First-principles data

1. InGa2PAs2 (P3m1): MACE-MPA-0 (machine-learned potential) volume of the conventional unit cell 148.2 Å³, number of atoms in the cell 6
2. Sc₅MnCu₄ (P4/mmm): GGA-PBEsol cell volume (Z = 1) 163.2 Å³
3. B₃NP₂ (P3m1): PET-MAD-S 1.6 (machine-learned potential) volume of the conventional unit cell 58.89 Å³, number of formula units Z 1
4. C₁₆H₁₂Cl₂O₃ (Cc): r2SCAN+rVV10 unit cell volume (Z = 4) 1344 Å³, volume per atom 10.18 Å³
5. Pt₃Se₄Te₂ (P3m1): rVV10 unit cell volume (9 atoms) 209.0 Å³
6. ordered Si₀.₅Ge₀.₅ (Cc): GFN1-xTB (tight binding) cell volume 554.5 Å³, number of atoms in the cell 24, volume per atom 23.10 Å³
7. ordered HfS₀.₂SeTe₀.₈ (P3m1): rev-vdW-DF2 volume of the unit cell (15 atoms) 397.0 Å³, volume per atom 26.47 Å³
8. PuNi₅ (P6/mmm): r²SCAN (remark: doubtful) volume of the unit cell 80.07 Å³, number of formula units Z 1, volume per atom 13.35 Å³
9. MgAg2MoSe4 (I-4): GGA-PBEsol (remark: not the ground state) unit-cell volume (16 atoms) 406.4 Å³
10. Gd₃Y₂Pt₂Sb (I4̄2m): r²SCAN unit cell volume 835.2 Å³, number of atoms in the cell 32, volume per atom 26.10 Å³
11. TiS (titanium monosulfide) (Cmcm): GGA-PBEsol conventional cell volume 114.1 Å³, number of formula units Z 4, volume per atom 14.26 Å³
12. Ag2ZnBr4 (I-4): SevenNet-l3i5 (machine-learned potential) unit cell volume 446.6 Å³, number of formula units Z 2